Crystal, Space group, Functional, Remark, Result
TiTa₂Nb₂, "C2/m, #12", r2SCAN, -, elastic constant C46 -3.2 GPa
Ba₄Y₂Cu₅FeO₁₄, "Cmmm, #65", r2SCAN+U, -, elastic constant C44 45.2 GPa; elastic constant C55 96.3 GPa; elastic constant C66 58.8 GPa
GaAlCrF₆, "C2, #5", r2SCAN+U and HSE06, -, elastic constant C44 11.0 GPa; elastic constant C55 9.7 GPa; elastic constant C66 13.9 GPa; elastic constant C15 0.8 GPa; elastic constant C25 -5.9 GPa; elastic constant C35 -3.2 GPa
CrNiRh₆, "P4/mmm, #123", r2SCAN, -, elastic constant C11 373 GPa; elastic constant C12 179 GPa; elastic constant C13 175 GPa; elastic constant C33 373 GPa; elastic constant C44 176 GPa; elastic constant C66 180 GPa
Cu₃Ti₂Nb₂O₁₂, "C2/m, #12", r2SCAN, -, elastic constant C11 362 GPa; elastic constant C12 117 GPa; elastic constant C13 192 GPa; elastic constant C22 441 GPa; elastic constant C23 132 GPa; elastic constant C33 375 GPa
YAgTeSe, "P2₁, #4", r2SCAN+rVV10 and r2SCAN, -, elastic constant C44 40.2 GPa; elastic constant C55 28.4 GPa; elastic constant C66 28.9 GPa; elastic constant C15 -0.6 GPa; elastic constant C25 2.8 GPa; elastic constant C35 -3.5 GPa
TiVSnC, "P3̄m1, #164", r2SCAN, -, elastic constant C11 263 GPa; elastic constant C12 97.1 GPa; elastic constant C13 86.0 GPa; elastic constant C33 283 GPa; elastic constant C44 100 GPa; elastic constant C14 -2.0 GPa
TiRu₆Al₅, "Cmmm, #65", r2SCAN, -, elastic constant C11 378 GPa; elastic constant C12 135 GPa; elastic constant C13 156 GPa; elastic constant C22 379 GPa; elastic constant C23 155 GPa; elastic constant C33 359 GPa
Sr₈Zn₂Ga, "C2/m, #12", r2SCAN, -, elastic constant C44 11.0 GPa; elastic constant C55 6.5 GPa; elastic constant C66 12.1 GPa; elastic constant C15 -3.4 GPa; elastic constant C25 -0.5 GPa; elastic constant C35 -0.6 GPa
MgAs₂, "P2₁/c, #14", r2SCAN+rVV10, -, elastic constant C11 69.0 GPa; elastic constant C12 35.5 GPa; elastic constant C13 33.8 GPa; elastic constant C22 65.1 GPa; elastic constant C23 19.2 GPa; elastic constant C33 79.6 GPa
Zr₂TaZn, "P4/mmm, #123", r2SCAN, elastically unstable, elastic constant C11 121 GPa; elastic constant C12 153 GPa; elastic constant C13 98.5 GPa; elastic constant C33 122 GPa; elastic constant C44 65.7 GPa; elastic constant C66 58.7 GPa
nickel metavanadate, "C2/c, #15", r2SCAN+U, -, elastic constant C44 31.7 GPa; elastic constant C55 38.0 GPa; elastic constant C66 50.0 GPa; elastic constant C15 1.7 GPa; elastic constant C25 -7.6 GPa; elastic constant C35 -0.3 GPa
NbP₄O₁₂, "C2/c, #15", r2SCAN, -, elastic constant C11 126 GPa; elastic constant C12 7.0 GPa; elastic constant C13 16.9 GPa; elastic constant C22 75.3 GPa; elastic constant C23 18.9 GPa; elastic constant C33 36.3 GPa
C₂₄H₂₆Cl₂CoN₄O₁₆, "P1̄, #2", r2SCAN+rVV10, -, elastic constant C44 7.9 GPa; elastic constant C55 11.2 GPa; elastic constant C66 7.9 GPa; elastic constant C14 -0.7 GPa; elastic constant C15 -2.3 GPa; elastic constant C16 4.4 GPa
Ti₂Fe₂Rh₂InGa, "P4̄m2, #115", r2SCAN, -, elastic constant C11 269 GPa; elastic constant C12 68.0 GPa; elastic constant C13 136 GPa; elastic constant C33 221 GPa; elastic constant C44 91.1 GPa; elastic constant C66 35.4 GPa
CsAu(NH₃), "C2/c, #15", r2SCAN, -, elastic constant C46 0.3 GPa